We ran MACE-MPA-0 (machine-learned potential) on BaSrTa2N2O4 in I-42m and found that its cell volume V is 277.8 Å³ and its number of formula units Z is 2.